Computed values

Q: What does Boltzmann equation in r²SCAN, with Y's mass set to 157.2 give for Gd5Y3O12 (I212121) (temperature: 300, grain: 20, mass of: Y, mass: 157.2) (remark: without scattering by spins)?
A: The lattice thermal conductivity along b at 300 K by the Boltzmann equation in r2SCAN, with one element's mass changed is 10.90 W/(m K), the lattice thermal conductivity along c at 300 K by the Boltzmann equation in r2SCAN, with one element's mass changed is 10.80 W/(m K) and the mean lattice thermal conductivity in grains of 20 nm at 300 K by the Boltzmann equation in r2SCAN, with one element's mass changed is 3.04 W/(m K).